r2SCAN+D3(BJ)-ATM predicts that BaSrCaF6 in Imm2 has a unit cell volume (18 atoms) of 292.7 Å³.